Computed values

Task: estimate the DFT (r2SCAN) result for TiPdSb (space group F-43m, no. 216).
Answer: current spin polarization (I_maj − I_min)/(I_maj + I_min) 0.00 %, minimum plasma frequency over all directions 1.26 eV, largest principal value of the plasma frequency tensor 1.26 eV, ρλ figure of merit 44.9 10⁻¹⁶ Ω m², ρλ figure of merit along the optimum axis 44.9 10⁻¹⁶ Ω m² and ρ0λ along the worst transport axis 44.9 10⁻¹⁶ Ω m²

Task: estimate the r²SCAN+rVV10 result for LiAuIn2 (space group Fm-3m, no. 225).
Answer: current spin polarization (I_maj − I_min)/(I_maj + I_min) 0.00 %, root mean square Fermi velocity 12.66 10⁵ m/s, minimum plasma frequency over all directions 7.45 eV, ρλ figure of merit 11.9 10⁻¹⁶ Ω m², ρλ figure of merit along the optimum axis 11.9 10⁻¹⁶ Ω m² and ρ0λ along the worst transport axis 11.9 10⁻¹⁶ Ω m²

Task: estimate the DFT (r2SCAN) result for Zr3TaC4 (space group Pm-3m).
Answer: current spin polarization (I_maj − I_min)/(I_maj + I_min) 0.00 %, minimum plasma frequency over all directions 5.03 eV, largest principal value of the plasma frequency tensor 5.03 eV, ρλ figure of merit 15.4 10⁻¹⁶ Ω m², ρλ figure of merit along the optimum axis 15.4 10⁻¹⁶ Ω m² and ρ0λ along the worst transport axis 15.4 10⁻¹⁶ Ω m²

Q: What does DFT (r2SCAN) give for Cu2ZnGe (space group Fm-3m, no. 225)?
A: The current spin polarization (I_maj − I_min)/(I_maj + I_min) is 0.00 %, the minimum plasma frequency over all directions is 7.12 eV, the largest principal value of the plasma frequency tensor is 7.12 eV, the ρλ figure of merit is 9.7 10⁻¹⁶ Ω m², the ρλ figure of merit along the optimum axis is 9.7 10⁻¹⁶ Ω m² and the ρ0λ along the worst transport axis is 9.7 10⁻¹⁶ Ω m².

Task: estimate the r²SCAN+rVV10 result for Bi2InTe4 (space group R-3m, no. 166).
Answer: current spin polarization (I_maj − I_min)/(I_maj + I_min) 0.00 %, root mean square Fermi velocity 3.78 10⁵ m/s, minimum plasma frequency over all directions 2.48 eV, ρλ figure of merit 30.5 10⁻¹⁶ Ω m², ρλ figure of merit along the optimum axis 28.1 10⁻¹⁶ Ω m² and ρ0λ along the worst transport axis 31.9 10⁻¹⁶ Ω m²

Q: What does DFT (r2SCAN) give for B2CN (space group Amm2)?
A: The current spin polarization (I_maj − I_min)/(I_maj + I_min) is 0.00 %, the minimum plasma frequency over all directions is 1.34 eV, the largest principal value of the plasma frequency tensor is 7.48 eV, the ρλ figure of merit is 12.5 10⁻¹⁶ Ω m², the ρλ figure of merit along the optimum axis is 5.6 10⁻¹⁶ Ω m² and the ρ0λ along the worst transport axis is 114.0 10⁻¹⁶ Ω m².

Task: estimate the DFT (r2SCAN) result for BaNb5O8 (space group P4/m, no. 83).
Answer: current spin polarization (I_maj − I_min)/(I_maj + I_min) 0.00 %, minimum plasma frequency over all directions 2.10 eV, largest principal value of the plasma frequency tensor 2.71 eV, ρλ figure of merit 42.4 10⁻¹⁶ Ω m², ρλ figure of merit along the optimum axis 36.6 10⁻¹⁶ Ω m² and ρ0λ along the worst transport axis 46.1 10⁻¹⁶ Ω m²

Q: What does DFT (r2SCAN) give for Ti4Rh3 (space group I4/mmm, no. 139)?
A: The current spin polarization (I_maj − I_min)/(I_maj + I_min) is 0.00 %, the minimum plasma frequency over all directions is 2.42 eV, the largest principal value of the plasma frequency tensor is 4.69 eV, the ρλ figure of merit is 9.8 10⁻¹⁶ Ω m², the ρλ figure of merit along the optimum axis is 7.5 10⁻¹⁶ Ω m² and the ρ0λ along the worst transport axis is 24.4 10⁻¹⁶ Ω m².

Task: estimate the r²SCAN+rVV10 result for Zr4AsTe5 (space group C2/m, no. 12).
Answer: current spin polarization (I_maj − I_min)/(I_maj + I_min) 0.00 %, root mean square Fermi velocity 4.03 10⁵ m/s, minimum plasma frequency over all directions 1.21 eV, ρλ figure of merit 38.9 10⁻¹⁶ Ω m², ρλ figure of merit along the optimum axis 20.9 10⁻¹⁶ Ω m² and ρ0λ along the worst transport axis 136.8 10⁻¹⁶ Ω m²

Q: What does r²SCAN+rVV10 give for KSr2As (space group R-3m, no. 166)?
A: The current spin polarization (I_maj − I_min)/(I_maj + I_min) is 5 %, the root mean square Fermi velocity is 5.11 10⁵ m/s, the minimum plasma frequency over all directions is 1.45 eV, the ρλ figure of merit is 38.5 10⁻¹⁶ Ω m², the ρλ figure of merit along the optimum axis is 28.8 10⁻¹⁶ Ω m² and the ρ0λ along the worst transport axis is 119.3 10⁻¹⁶ Ω m².

Task: estimate the DFT (r2SCAN) result for Ca4Zn2Te3 (space group P-3m1, no. 164).
Answer: current spin polarization (I_maj − I_min)/(I_maj + I_min) 0.00 %, minimum plasma frequency over all directions 0.73 eV, largest principal value of the plasma frequency tensor 2.68 eV, ρλ figure of merit 45.2 10⁻¹⁶ Ω m², ρλ figure of merit along the optimum axis 32.0 10⁻¹⁶ Ω m² and ρ0λ along the worst transport axis 260.7 10⁻¹⁶ Ω m²

Q: What does r²SCAN+rVV10 give for NiAs-type platinum monobismuthide?
A: The current spin polarization (I_maj − I_min)/(I_maj + I_min) is 0.00 %, the root mean square Fermi velocity is 10.29 10⁵ m/s, the minimum plasma frequency over all directions is 6.61 eV, the ρλ figure of merit is 9.8 10⁻¹⁶ Ω m², the ρλ figure of merit along the optimum axis is 8.9 10⁻¹⁶ Ω m² and the ρ0λ along the worst transport axis is 12.3 10⁻¹⁶ Ω m².

Task: estimate the DFT (r2SCAN) result for BaHg2Bi (space group Pnma, no. 62).
Answer: current spin polarization (I_maj − I_min)/(I_maj + I_min) 0.00 %, minimum plasma frequency over all directions 2.13 eV, largest principal value of the plasma frequency tensor 3.53 eV, ρλ figure of merit 34.8 10⁻¹⁶ Ω m², ρλ figure of merit along the optimum axis 22.0 10⁻¹⁶ Ω m² and ρ0λ along the worst transport axis 54.5 10⁻¹⁶ Ω m²